First-principles data

Compound & Space group & Case & Method & Harmonic heat capacity C_V at 298 K (r2SCAN) [J/(mol K)] \\
\hline
PrNi2Si2 & I4/mmm & element: Ni & r2SCAN, harmonic, at constant volume & 113.0 \\
LiSbTeO6 & P-31c & element: Li & r2SCAN, harmonic, at constant volume & 162.9 \\
Sr16ZrGe15O48 & Fm-3m & - & r2SCAN, harmonic, at constant volume & 1584 \\
BiMgK & #129 & - & r2SCAN, harmonic, at constant volume & 72.3 \\
Ag₄SiO₄ & #86 & - & r2SCAN, harmonic, at constant volume & 177.3 \\
PdK₂Te₂ & #71 & - & r2SCAN, harmonic, at constant volume & 121.5 \\
WTaN & #129 & - & r2SCAN, harmonic, at constant volume & 61.8 \\
Mn₄LaSi₂ & #65 & - & r2SCAN, harmonic, at constant volume & 161.7 \\
pyrite-type MgSe₂ & #205 & - & r2SCAN, harmonic, at constant volume & 70.2 \\
Pt3AuB & P-62m & - & r2SCAN, harmonic, at constant volume & 113.5 \\
AuLaBa₂O₆ & #12 & element: Au & r2SCAN, harmonic, at constant volume & 208 \\
WKO₃ & #221 & - & r2SCAN+rVV10, harmonic, at constant volume & 96.0 \\